DFT results

| Compound | Symmetry | Method | Result |
|---|---|---|---|
| TaCo3Al2 | P4/mmm | PBEsol | volume of the unit cell (6 atoms) 72.28 Å³ |
| tetragonal Sc2RhPt9 | P4/mmm | r2SCAN | unit cell volume 186.5 Å³; number of formula units Z 1 |
| tetragonal Dy5Ga3 | I4/mcm | r2SCAN | volume of the conventional unit cell (32 atoms) 813.1 Å³ |
| triclinic C6Al2Cl10N2Se4 | P-1 | rVV10 | cell volume (Z = 1) 552.1 Å³ |
| tetragonal Y2Sc2CAs2 | I4/mmm | LDA | unit cell volume 266.5 Å³; number of atoms in the cell 14 |
| rhombohedral Rb2MgC2O6 | R-3m | PBEsol | volume of the conventional unit cell (hexagonal axes, 33 atoms) 430.1 Å³ |
| orthorhombic CdNi4Mn7F24 | Cmm2 | r2SCAN+U | cell volume 911.5 Å³; number of formula units Z 2 |
| hexagonal Sc3In4Si2 | P-62m | PBEsol | volume of the unit cell (9 atoms) 184.8 Å³; volume per atom 20.54 Å³ |
| La5Ge3P | P63/mcm | r2SCAN | cell volume 527.0 Å³; number of atoms in the cell 18 |
| orthorhombic tin selenide | Pnma | OFR2 | unit cell volume (8 atoms) 212.2 Å³ |
| trigonal Co2AlGe2 | P-3m1 | r2SCAN | volume of the unit cell 66.15 Å³; number of atoms in the cell 5 |
| hexagonal V14N15 | P-6m2 | r2SCAN | cell volume V 246.2 Å³; number of formula units Z 1 |
| kesterite copper zinc germanium sulfide | - | r2SCAN+rVV10 | cell volume 293.0 Å³; number of formula units Z 2 |
| hexagonal PbBe3Al2O7 | P6_3mc | r2SCAN | cell volume V (26 atoms) 234.8 Å³ |
| monoclinic InRuO3 | C2/c | r2SCAN | cell volume 480.8 Å³; number of atoms in the cell 40; volume per atom 12.02 Å³ |
| Ca4Mn4ScO11 | P1 | r2SCAN+U | conventional cell volume 233.8 Å³; number of atoms in the cell 20 |
| monoclinic K2PbPaS4 | P2/m | r2SCAN+rVV10 | unit cell volume 220.9 Å³; number of formula units Z 1; volume per atom 27.61 Å³ |
| monoclinic In5GaSb3As3 | Cm | PBEsol | conventional cell volume (24 atoms) 726.9 Å³ |
| YZrBi | I4/mmm | HSE06 | unit cell volume 316.5 Å³; number of atoms in the cell 12 |
| EuGe2-type calcium disilicide | P-3m1 | r2SCAN | unit cell volume 64.23 Å³; number of atoms in the cell 3 |
| trigonal InSiO3 | P-31m | r2SCAN | unit-cell volume (Z = 2) 135.4 Å³; volume per atom 13.54 Å³ |
| 1T-palladium diselenide | P-3m1 | BEEF-vdW | conventional cell volume (3 atoms) 63.77 Å³; volume per atom 21.26 Å³ |
| rhombohedral SbBN2 | R3m | rev-vdW-DF2 | cell volume (hexagonal axes, Z = 3) 129.9 Å³ |
| hexagonal WSi2 | P6222 | PBEsol | unit cell volume (Z = 3) 120.2 Å³ |